{"formula": "Ca₂RhCu₃", "sg": "R-3m, no. 166", "xc": "r²SCAN", "volume-normalized absorption cross section of a small nanosphere in water (400–700 nm) [μm²/μm³]": 20, "volume-normalized absorption cross section of a small nanosphere in water (700–1350 nm) [μm²/μm³]": 5.1}